Simulation summary

Pd₄SrBaAs₄ [Cmmm] / PET-OMat-S (machine-learned potential) / cell volume per atom: 21 A^3/atom